Calculations on Cs2Sr2PBi (P4mm) with LDA (VWN) yield a calculated energy band gap of 0.75 eV.

Calculations on MgGe<sub>2</sub>O<sub>5</sub> (Cmcm) with SevenNet-l3i5 (machine-learned potential) yield a bulk modulus of 159 GPa.

Calculations on Hg<sub>3</sub>Zr<sub>5</sub> (321) (I4/mcm) with r²SCAN yield an E<sub>surf</sub> of 1.55 J/m2.

With r²SCAN, we obtain for Pb<sub>2</sub>Pd<sub>3</sub>Te<sub>2</sub> (Pmmn) an interband imaginary permittivity ε″ at 0.5 eV of 44, an interband imaginary permittivity ε″ at 0.75 eV of 30, an interband imaginary permittivity ε″ at 1 eV of 27, an interband imaginary permittivity ε″ at 1.25 eV of 16, an interband imaginary permittivity ε″ at 1.5 eV of 17 and an interband imaginary permittivity ε″ at 2 eV of 17.